Q: What does r²SCAN+rVV10 give for RuHCl5 (space group C2/c)?
A: The E_hull is 30 meV atom⁻¹, the E_coh per atom is 2.94 eV atom⁻¹ and the D_calc is 3.16 g/cc.

Task: estimate the r2SCAN meta-GGA result for Fr2Zn3F8 (space group C2/m).
Answer: E_hull 36 meV atom⁻¹, D_calc 5.60 g/cc and heat of formation with spin-orbit effects included -2.675 eV atom⁻¹

Q: What does r2SCAN meta-GGA give for Na3Mg2RuO6 (space group C2/m)?
A: The E_hull is 0.0 meV atom⁻¹, the E_coh per atom is 4.57 eV atom⁻¹ and the D_calc is 4.09 g/cc.

Q: What does r2SCAN meta-GGA give for BaPuO2N (space group P4/mmm)?
A: The E_hull is 51 meV atom⁻¹, the E_coh per atom is 5.68 eV atom⁻¹, the D_calc is 8.68 g/cc and the heat of formation with spin-orbit effects included is -2.574 eV atom⁻¹.

Q: What does r2SCAN meta-GGA give for BaInAmO4 (space group P21/c)?
A: The E_hull is 13 meV atom⁻¹, the E_coh per atom is 5.22 eV atom⁻¹, the D_calc is 8.37 g/cc and the heat of formation with spin-orbit effects included is -2.662 eV atom⁻¹.

Task: estimate the r²SCAN+U result for Cs2PuBr4F2 (space group P-1).
Answer: E_hull 55 meV atom⁻¹ and D_calc 4.73 g/cc

Task: estimate the r2SCAN meta-GGA result for HgSnGeO5 (space group C2/c).
Answer: E_hull 14 meV atom⁻¹, E_coh per atom 4.20 eV atom⁻¹, D_calc 7.32 g/cc and heat of formation with spin-orbit effects included -1.462 eV atom⁻¹

Q: What does r²SCAN+rVV10 give for RbZnPS4 (space group P21/m)?
A: The E_hull is 64 meV atom⁻¹, the E_coh per atom is 3.42 eV atom⁻¹ and the D_calc is 2.93 g/cc.

Task: estimate the r²SCAN+rVV10 result for Rb2PuSe3 (space group C2/m).
Answer: E_hull 6 meV atom⁻¹, E_coh per atom 3.83 eV atom⁻¹, D_calc 5.47 g/cc and heat of formation with spin-orbit effects included -1.590 eV atom⁻¹

Q: What does r2SCAN meta-GGA give for Na4WO2N2 (space group P-1)?
A: The E_hull is 0.0 meV atom⁻¹, the E_coh per atom is 4.36 eV atom⁻¹, the D_calc is 4.13 g/cc and the heat of formation with spin-orbit effects included is -1.299 eV atom⁻¹.

Task: estimate the r²SCAN+rVV10 result for Rb3La2AcTe6 (space group C2/m).
Answer: E_hull 2 meV atom⁻¹, E_coh per atom 4.23 eV atom⁻¹, D_calc 5.12 g/cc and heat of formation with spin-orbit effects included -1.743 eV atom⁻¹

Q: What does r²SCAN+rVV10 give for Rb2SnBr4 (space group Cmmm)?
A: The E_hull is 63 meV atom⁻¹, the E_coh per atom is 3.05 eV atom⁻¹, the D_calc is 3.33 g/cc and the heat of formation with spin-orbit effects included is -1.459 eV atom⁻¹.

Q: What does r²SCAN+rVV10 give for GaSiTe (space group R-3m)?
A: The E_hull is 25 meV atom⁻¹, the E_coh per atom is 3.70 eV atom⁻¹, the D_calc is 4.69 g/cc and the heat of formation with spin-orbit effects included is -0.247 eV atom⁻¹.

Q: What does r2SCAN meta-GGA give for SnNb2O6 (space group R3)?
A: The E_hull is 29 meV atom⁻¹, the E_coh per atom is 6.24 eV atom⁻¹, the D_calc is 5.31 g/cc and the heat of formation with spin-orbit effects included is -2.555 eV atom⁻¹.

Task: estimate the r2SCAN meta-GGA result for LiScPu2O8 (space group Cmmm).
Answer: E_hull 66 meV atom⁻¹, E_coh per atom 5.73 eV atom⁻¹, D_calc 7.33 g/cc and heat of formation with spin-orbit effects included -2.907 eV atom⁻¹

Q: What does r2SCAN meta-GGA give for post-aragonite SrCO3?
A: The E_hull is 91 meV atom⁻¹, the E_coh per atom is 5.96 eV atom⁻¹ and the D_calc is 4.22 g/cc.
In experiments on SrCO3 (strontianite, Pnma), the density is 3.78 g/cm³ (from specific gravity).

Q: What does r²SCAN+rVV10 give for C14H11NO4 (space group C2/c)?
A: The E_hull is 179 meV atom⁻¹, the E_coh per atom is 5.29 eV atom⁻¹ and the D_calc is 1.53 g/cc.

Q: What does r2SCAN meta-GGA give for SiO2 (space group P213)?
A: The E_hull is 11 meV atom⁻¹, the E_coh per atom is 6.46 eV atom⁻¹ and the D_calc is 2.24 g/cc.
Experimentally, SiO2 (amorphous, fused quartz) has a density of 2200 kg/m³ (298 K). Experimentally, SiO2 (phase not stated) has a cohesive energy of 1864.9 kJ/mol, or 6.4428 eV per atom (standard enthalpy of atomization).

Task: estimate the r²SCAN+rVV10 result for K5AsS4Cl2 (space group Amm2).
Answer: E_hull 60 meV atom⁻¹, E_coh per atom 3.29 eV atom⁻¹ and D_calc 2.13 g/cc

Q: What does r2SCAN meta-GGA give for beta-RbSmMo2O8 (remark: 4f levels left out)?
A: The E_hull is 0.0 meV atom⁻¹ and the D_calc is 4.60 g/cc.

Task: estimate the r2SCAN meta-GGA result for Y2ZnO4 (space group Fd-3m).
Answer: E_hull 196 meV atom⁻¹, E_coh per atom 6.05 eV atom⁻¹ and D_calc 5.13 g/cc

Task: estimate the r2SCAN meta-GGA result for Ba5Ga6H2 (space group P-3c1).
Answer: E_hull 0.0 meV atom⁻¹, E_coh per atom 3.05 eV atom⁻¹ and D_calc 4.85 g/cc

Q: What does r2SCAN meta-GGA give for ordered BeSe0.5S0.5 (space group P-4m2)?
A: The E_hull is 16 meV atom⁻¹, the E_coh per atom is 4.33 eV atom⁻¹ and the D_calc is 3.40 g/cc.

Task: estimate the r²SCAN+U+rVV10 result for FePtCl6 (space group C2/c).
Answer: E_hull 0.0 meV atom⁻¹, D_calc 4.17 g/cc and heat of formation with spin-orbit effects included -0.866 eV atom⁻¹

Task: estimate the r2SCAN meta-GGA result for Cs2NiH4 (space group I4/mmm).
Answer: E_hull 14 meV atom⁻¹, E_coh per atom 2.44 eV atom⁻¹ and D_calc 3.38 g/cc

Q: What does r²SCAN+rVV10 give for Cd3Bi2Br2 (space group P-1)?
A: The E_hull is 104 meV atom⁻¹, the E_coh per atom is 2.07 eV atom⁻¹, the D_calc is 6.85 g/cc and the heat of formation with spin-orbit effects included is -0.332 eV atom⁻¹.

Q: What does r²SCAN+rVV10 give for C18H16O4 (space group P-1)?
A: The E_hull is 197 meV atom⁻¹, the E_coh per atom is 5.14 eV atom⁻¹ and the D_calc is 1.41 g/cc.

Task: estimate the r²SCAN+rVV10 result for K4Tb3TmSe8 (space group R-3m).
Answer: E_hull 1 meV atom⁻¹ and D_calc 5.24 g/cc

Task: estimate the r²SCAN+U result for CeMoBO6 (space group P21/c) (remark: One compound that might be among its lowest competing phases, CeMo16O44 (space group R-3, with 61 atoms in its primitive cell), went uncalculated, so the energy above the hull may be too low).
Answer: E_hull 5 meV atom⁻¹

Task: estimate the r²SCAN+rVV10 result for Tl2PrPmSe4 (space group P2/m) (remark: 4f levels left out).
Answer: E_hull 1 meV atom⁻¹, D_calc 6.90 g/cc and heat of formation with spin-orbit effects included -1.550 eV atom⁻¹

Task: estimate the r2SCAN meta-GGA result for Ga2SnS4 (space group Cccm).
Answer: E_hull 49 meV atom⁻¹, E_coh per atom 3.65 eV atom⁻¹, D_calc 4.01 g/cc and heat of formation with spin-orbit effects included -0.684 eV atom⁻¹

Q: What does r2SCAN meta-GGA give for TlSbB2O6 (space group Cc)?
A: The E_hull is 2 meV atom⁻¹, the E_coh per atom is 5.38 eV atom⁻¹, the D_calc is 5.77 g/cc and the heat of formation with spin-orbit effects included is -1.954 eV atom⁻¹.